With r2SCAN+rVV10, we obtain for KCdPS4 [P21/m] a distance to the next valence band of 0.01 eV. Calculations on SnPtS4 [I41md] with r2SCAN-L yield a theoretical band gap of 0.0 eV. Calculations on cubic Laves phase HfMo₂ (100) with a pyrite CoS₂ (100) overlayer with r2SCAN+rVV10 yield a work of separation of 4.06 J/m², a shortest distance across of 2.32 Å and a contact potential of 0.89 eV. With r²SCAN, we obtain for LaNiSb [I41md] an absorption of a small sphere in water (400 to 700 nm) of 17 μm²/μm³ and an absorption of a small sphere in water (700 to 1350 nm) of 6.0 μm²/μm³. Calculations on ordered Cd₀.₅Mg₀.₅S [Pmn2₁] (under uniaxial strain of -2.4% in the [001] direction) with r2SCANh yield a theoretical band gap of 3.1 eV. Calculations on dysprosium molybdenum boride (DyMoB₄) [Pbam] with r²SCAN yield a field gradient Vzz (Mo) of -2.91 ×10²¹ V/m², a field gradient's asymmetry (Mo) of 0.39, a quadrupole coupling size (Mo) of 1.55 MHz and a highest NQR line (Mo) of 0.451 MHz. With r2SCAN+rVV10, we obtain for K4Y3PaTe8 [R-3m] a formation energy of -1.5 eV/atom. Calculations on strontium platinum gallium germanide (SrPt₂GaGe) [P4/nmm] with r²SCAN yield a mean Bader charge (Sr) of 1.43 e, a mean Bader charge (Pt) of -1.12 e, a mean Bader charge (Ga) of 0.48 e and a mean Bader charge (Ge) of 0.33 e.